r²SCAN run on HfNb2Si2C5 (R3m) finished: cell volume (hexagonal axes, 30 atoms) = 390.6 Å³
r²SCAN run on perovskite BiRhO3 finished: cell volume (20 atoms) = 243.4 Å³, volume per atom = 12.17 Å³
r²SCAN run on intermetallic ZrPd2Ag (P4/mmm) finished: cell volume = 68.77 Å³, number of atoms in the cell = 4
PET-OMat-S (machine-learned potential) run on ytterbium silver ruthenium silicide YbAgRuSi2 (F222) finished: cell volume (Z = 4) = 339.4 Å³
r²SCAN run on LuAgSSe (R-3m) finished: cell volume (hexagonal axes, Z = 6) = 539.3 Å³
r²SCAN run on uranium vanadium oxide UV2O6 (P-31m) finished: cell volume (9 atoms) = 103.2 Å³
r²SCAN run on Ba2ZnTeF4 (Pm) finished: cell volume = 516.5 Å³, number of atoms in the cell = 24
GGA-PBE run on Si3C2Ge (I-4m2) finished: cell volume = 160.6 Å³, number of formula units Z = 2
GGA-PBE run on calcium bismuth bromide Ca2BiBr (P-6m2) finished: cell volume = 137.5 Å³, number of atoms in the cell = 4
optB88-vdW run on ordered TaS1.5Se0.5 (P3m1) finished: cell volume = 122.5 Å³, number of atoms in the cell = 6
r2SCAN+SOC run on zinc aluminum tin nitride ZnAl2SnN4 (I-42m) finished: cell volume = 189.3 Å³, number of formula units Z = 2
r²SCAN run on CsEu(BH4)3 (P21212) finished: cell volume (Z = 2) = 383.2 Å³, volume per atom = 11.27 Å³